Calculations on free carriers (electrons) in CaBiO3 in P2_1/c, #14 with r2SCAN+SOC (remark: The undoped crystal's own electrons and holes change the coefficient by 10 μV/K or more up to 10¹⁸ per cm³ at 900 K, and the second set's often at heavier doping and lower temperature too. Those values hang on the gap, and on giving electrons and holes the same relaxation time. r2SCAN usually makes a gap too narrow. HSE06 gives these bands a gap of 1.44 eV) yield a peak relaxation-time-normalized power factor at 300 K of 7.8 ×10¹⁰ W/(m K² s), a peak relaxation-time-normalized power factor at 600 K of 26 ×10¹⁰ W/(m K² s) and a peak relaxation-time-normalized power factor at 900 K of 46 ×10¹⁰ W/(m K² s). With r2SCAN meta-GGA, we obtain for Li2Sr2ZrS5 in C2/m a DOS effective mass m_d* of the conduction band of 0.87 m_e, an effective DOS N_c (T = 300 K) of 2e+19 per cm³, a ΔE to next CB of 1.49 eV, a hole effective mass of 0.77 m_e, a valence-band density-of-states effective mass of 1.1 m_e and an effective DOS N_v (T = 300 K) of 3.1e+19 per cm³. With HSE06 hybrid DFT, we obtain for Ta 4f7/2 core-level photoemission in A15 Ta3Sn a binding energy relative to the Fermi level of 21.78 eV. With r2SCAN+rVV10 shifted to the HSE06 gap, we obtain for C24H22Na2O12P4 in P-1 a photon energy at which the direct absorption coefficient reaches 1 μm⁻¹ of 3.80 eV, a calculated E_onset − E_g of 0.02 eV, a photon energy at which the direct absorption coefficient reaches 10 μm⁻¹ of 3.94 eV, a 589 nm absorption coefficient due to k-conserving transitions of 0.00 per μm and an ideal solar cell efficiency for a 0.5 μm thick absorber with direct absorption only of 0.3 %. With r2SCAN+rVV10 with HSE06 band edges, we obtain for a Fe_Zn center in CsTbZnSe3 in Cmcm, #63 (growth conditions giving the lowest defect formation energy) a formation energy in the +1 charge state with the Fermi level at the valence band maximum of -0.78 eV, a formation energy in the 0 charge state with the Fermi level at the valence band maximum of 0.23 eV, a formation energy in the -1 charge state with the Fermi level at the valence band maximum of 2.16 eV and a formation energy in the -2 charge state with the Fermi level at the valence band maximum of 5.29 eV. Calculations on WMoS2Te2 in P-3m1, #164 with r2SCAN+D3(BJ) yield a unit-cell parameter a of 3.331 Å, a cell length c of 26.67 Å, a theoretical density of 7.766 g/cm³ and a mean nearest-neighbour distance of 2.566 Å. Calculations on Ir3Ga2Al in P4/mmm, #123 with r2SCAN meta-GGA yield a ΔE_f of -0.63 eV/atom. Calculations on MgCrN2 in P6_3/mmc, #194 with r2SCAN shifted to the HSE06 gap yield a calculated E_onset − E_g of 0.31 eV, a photon energy at which the direct absorption coefficient reaches 10 μm⁻¹ of 1.76 eV and an ideal solar cell efficiency for a 0.5 μm thick absorber with direct absorption only of 22.9 %. Calculations on TbErGeBr2 in P3m1, #156 with r2SCAN+rVV10 yield a conduction-band effective mass of 0.30 m_e. With r2SCAN meta-GGA, we obtain for Ba5PtAg2O in Cmc21 an oxygen electric field gradient (V_zz) of -1.20 ×10²¹ V/m², an O-site field-gradient asymmetry parameter of 0.21, a size of the O NMR quadrupolar coupling C_Q of 0.741 MHz and a position of the highest-frequency peak in the oxygen NQR spectrum of 0.220 MHz. With r2SCAN meta-GGA, we obtain for V6CrNi in Cmmm, #65 a lightness (L*) of 82, a redness (a*) of 1, a b* value of 5 and a chroma C* of 5. Calculations on CrUMoO6 in P-31c, #163 with r2SCAN+U shifted to the HSE06 gap yield a RI (long-wavelength limit) of 2.49, an electronic contribution to the dielectric constant of 6.21, a refractive index at 589 nm of 2.91, a long-wavelength refractive-index anisotropy of 0.199, a refractive-index anisotropy at 589 nm of 0.264 and a photon energy at which the direct absorption coefficient reaches 1 μm⁻¹ of 1.87 eV. Calculations on a Cd_Ca center in Ca2YAu2AgIn3 in Cm, #8 (1 of 6 replaced) with r2SCAN meta-GGA yield a unit-cell parameter a of 7.945 Å, a lattice parameter b of 13.73 Å, a cell length c of 3.800 Å, a mean distance between the dopant and its 11 nearest neighbours of 3.172 Å and a volumetric strain based on volume per atom of -1.157 %. Calculations on KCaRuCl6 in P-31c, #163 with HSE06 hybrid DFT yield a magnitude of the largest Ru magnetic moment within atomic spheres of 0.77 μ_B. Calculations on Rb2In2B2P4O16(OH)2 in P-1 with r2SCAN meta-GGA yield a frequency of the strongest IR mode of 966 cm-1, an intensity of the strongest IR band of 3194 km/mol, a total integrated IR intensity of 22058 km/mol and a maximum polar LO phonon wavenumber of 3675 cm-1. With r2SCAN+U, we obtain for CsMgUBr6 in P-31c, #163 a cesium 5p occupation number per atom of 6.0, a normalized first moment of the occupied Cs 5p projected density of states about the VBM of -8.78 eV, a uranium 6d occupation number per atom of 1.7, a uranium 5f occupation number per atom of 3.2, a normalized first moment of the occupied U 5f projected density of states about the VBM of -0.05 eV and a bromine 4p occupation number per atom of 5.5. With DFT (PBEsol), we obtain for Cs2Al2As2S in C2/m, #12 (pressurized to 4 GPa) a frequency of the lowest Γ-point optical mode (negative values denote imaginary frequencies) of 55.22 cm-1. With DFT (PBEsol), we obtain for a Co3Zn(11-20) slab in R-3m, #166 (slab thickness = 7.5 Å) a vacuum work function of 4.48 eV. Calculations on Ti5Ge3O in P6_3/mcm, #193 with r2SCAN meta-GGA yield a ΔV_ZP/V_static of 0.56 % of volume, a volume V at T = 300 K of 14.26 Å^3/atom, a mass density at 300 K of 6.12 g/cm³, a bulk modulus without zero-point or thermal effects of 161 GPa, a B(0 K) of 157 GPa and a B(300 K) of 154 GPa. With r2SCAN meta-GGA, we obtain for Y5Ni2Pd in I4/mcm, #140 a product of resistivity and electron mean free path along the least favourable axis of 26.2 ×10⁻¹⁶ Ω m² and a degree of transport spin polarisation of 18 %. Calculations on electrons in BeSiAsP in I212121 with HSE06+SOC yield a peak τ-scaled power factor σS²/τ at 300 K under the constraint abs(S) ≥ 100 μV K⁻¹ of 2.8 ×10¹⁰ W/(m K² s), a peak τ-scaled power factor σS²/τ at 600 K under the constraint abs(S) ≥ 100 μV K⁻¹ of 16 ×10¹⁰ W/(m K² s) and a peak τ-scaled power factor σS²/τ at 900 K under the constraint abs(S) ≥ 100 μV K⁻¹ of 45 ×10¹⁰ W/(m K² s). With r2SCAN+U, we obtain for RaLaCo2O5 in C2/m, #12 a net spin moment of 0.11 Bohr magnetons per atom. Calculations on Ag26W7O34 in C2 with HSE06 hybrid DFT yield a ΔE_f of -0.92 eV/atom. Calculations on ordered Ba0.75Sr0.25Pd2 in R3m, #160 with r2SCAN meta-GGA yield a second-order elastic constant C11 of 126 GPa, a second-order elastic constant C12 of 64.3 GPa, a second-order elastic constant C13 of 59.2 GPa, a second-order elastic constant C33 of 132 GPa, a second-order elastic constant C44 of 25.5 GPa and a second-order elastic constant C14 of -7.7 GPa.